- hexagonal Hf1 N2 Nb1 [P-6m2, no. 187]: GGA-PBEsol unit cell volume 43.40 Å³, number of atoms in the cell 4
- Pt3Ag2 [C2/m]: r²SCAN cell volume V 160.1 Å³, number of atoms in the cell 10
- rock-salt NbC [Fm-3m]: GGA-PBEsol volume of the unit cell 88.11 Å³, number of formula units Z 4
- LiNiSi2O6 clinopyroxene [P21/c, no. 14]: r2SCAN+U unit cell volume 396.8 Å³, number of atoms in the cell 40